Bi7F11O5 (C2) by PBEsol → unit cell volume (Z = 2) 680.8 Å³, volume per atom 14.80 Å³
BeSe4Zn3 (R3m) by PET-MAD-S 1.6+D3(BJ) (machine-learned potential) → unit cell volume (hexagonal axes, Z = 3) 503.3 Å³, volume per atom 20.97 Å³
AgMgScTe3 (Cm) by MS0 → unit cell volume (12 atoms) 406.7 Å³, volume per atom 33.89 Å³
MoW3S8 (Imm2) by PBE+D3(BJ) → unit cell volume 417.2 Å³, number of formula units Z 2
Ca2IrSi3 (Fmmm) by r2SCAN → unit cell volume (48 atoms) 1001 Å³
Ag2In (P63/mmc) by PBE → unit cell volume 118.5 Å³, number of formula units Z 2
Si2Ta2Zr (P4/mbm) by r2SCAN → unit cell volume (10 atoms) 164.9 Å³
GeSc2 (Pnma) by r2SCAN → unit cell volume (12 atoms) 242.2 Å³, volume per atom 20.18 Å³